Compound  Symmetry  Theory  Result
HfVMn4  R3m  DFT (r2SCAN)  density 8.37 g/cm³
BaSr2Ge3O9  P-1  DFT (r2SCAN)  mean phonon frequency (Ba) 90 cm-1; mean phonon frequency (Sr) 137 cm-1; mean phonon frequency (Ge) 293 cm-1; mean phonon frequency (O) 436 cm-1
lithium zinc orthophosphate (LiZnPO4)  Pna21  DFT (r2SCAN)  energy above hull 0.0 meV/atom; cohesive energy 4.87 eV/atom; density 3.37 g/cm³
Ba2CuMgCr2F14  C2/c  r2SCAN+U shifted to the HSE06 gap  onset of direct absorption at 1 per μm 4.81 eV; calculated onset above band gap 0.38 eV; onset of direct absorption at 10 per μm 5.02 eV; direct absorption at 589 nm 0.00 per μm; efficiency of an ideal solar cell 0.5 μm thick by direct absorption 0.0 %